Calculated properties

## Cd3Hg3S2Se4 [P3m1]
DFT (r2SCAN) results
volume of the conventional unit cell: 336.3 Å³
number of atoms in the cell: 12

## La6BiSb5 [C2/m]
r2SCAN+rVV10 results
volume of the conventional unit cell: 841.9 Å³
number of atoms in the cell: 24
volume per atom: 35.08 Å³

## Hg2TlAlCl4 [Cm]
DFT (PBEsol) results
volume of the conventional unit cell (Z = 2): 488.1 Å³
volume per atom: 30.50 Å³

## KZnH3 [Pm-3m]
DFT (r2SCAN) results
volume of the conventional unit cell (Z = 1): 55.50 Å³
volume per atom: 11.10 Å³

## KHTe [P21/m]
MACE-MPA-0 (machine-learned potential) results
volume of the conventional unit cell (Z = 2): 188.3 Å³

## Co4(HPO2Cl)(H2PO2)3Cl4·4H2O [P1]
r2SCAN+U+rVV10 results
volume of the conventional unit cell: 484.8 Å³
number of atoms in the cell: 40
volume per atom: 12.12 Å³

## Ca4Ir7As6 [Im-3m]
DFT (r2SCAN) results
volume of the conventional unit cell: 580.4 Å³
number of formula units Z: 2

## TaIrGa5 [P4/mmm]
BEEF-vdW results
volume of the conventional unit cell (7 atoms): 119.1 Å³
volume per atom: 17.01 Å³

## Tl2PdClBr3 [Amm2]
DFT (r2SCAN) results
volume of the conventional unit cell (Z = 2): 472.8 Å³
volume per atom: 33.77 Å³

## Ca4Au4As3P [Fmm2]
AM05 results
volume of the conventional unit cell: 1050 Å³
number of formula units Z: 4

## CsHgScSe3 [Cmcm]
r2SCAN+rVV10 results
volume of the conventional unit cell: 697.7 Å³
number of atoms in the cell: 24

## TaNiAl2 [I4/mmm]
PET-OMat-S (machine-learned potential) results
volume of the conventional unit cell: 118.8 Å³
number of formula units Z: 2

## Sc3Sn3Si2 [P-62m]
DFT (PBEsol) results
volume of the conventional unit cell: 163.2 Å³
number of atoms in the cell: 8

## rutile GeO2 [P42/mnm]
DFT (PBEsol) results
volume of the conventional unit cell (Z = 2): 56.91 Å³
volume per atom: 9.485 Å³

## FeCoSn4 [I422]
DFT (PBEsol) results
volume of the conventional unit cell (12 atoms): 214.8 Å³

## K2U2O7 [Imma]
DFT (r2SCAN) results
volume of the conventional unit cell: 746.2 Å³
number of atoms in the cell: 44